First-principles data

Y2Cu6Be9Al2 (R-3m); DFT (PBE); net moment per formula unit: 0.00 μB
LiGdGeO4 (Pnma); PBE+U (remark: another spin order may be lower); total magnetic moment: 7.0 μB per formula unit
SrAg2GeTe4 (I222); r2SCAN+rVV10; total spin moment: 0.00 μB/formula unit
cadmium arsenide (Cd3As2) (I-42d); r2SCAN+rVV10; total magnetic moment per formula unit: 0.00 μ_B